Simulation summary

Task: estimate the r2SCAN result for MnPd6Ga2 (C2/m).
Answer: incompressibility 164 GPa

Q: What does r2SCAN give for V2Rh2ZnIn intermetallic (P4mm, #99)?
A: The cell volume per atom is 15.1 Å3/atom.

Q: What does r2SCAN give for the magnesium palladium antimonide Mg4PdSb (C2/c, #15)?
A: The D(E_F) is 0.27 per eV per atom.

Q: What does r2SCAN give for Nb3MoMn2 intermetallic (P4/mmm, #123)?
A: The occupation n_4d per Nb atom is 4.3, the band center ε_4d − E_F of occupied Nb states is -2.31 eV, the occupation n_4d per Mo atom is 5.3, the band center ε_4d − E_F of occupied Mo states is -2.24 eV, the occupation n_3d per Mn atom is 5.7 and the band center ε_3d − E_F of occupied Mn states is -2.16 eV.

Task: estimate the r2SCAN result for ABW-type LiZnPO4·H2O.
Answer: maximum Pockels coefficient r_max 0.74 pm/V, maximum n³r 2.84 pm/V and maximum electro-optic figure of merit n³r/ε (ε along the field) 0.56 pm/V

Q: What does HSE06 + spin-orbit coupling give for holes in barium strontium hafnium oxide BaSrHf2O6 (I-42m, #121)?
A: The largest ratio of power factor to scattering time at 300 K is 31 ×10¹⁰ W/(m K² s), the largest ratio of power factor to scattering time at 600 K is 57 ×10¹⁰ W/(m K² s) and the largest ratio of power factor to scattering time at 900 K is 69 ×10¹⁰ W/(m K² s).

Task: estimate the r²SCAN+rVV10 result for AgSbSeS (R3m, #160).
Answer: density ρ 5.35 g/cm³

Task: estimate the r²SCAN+U result for Li2BaMnV2O8 (P-3).
Answer: ΔH_f -2.63 eV atom⁻¹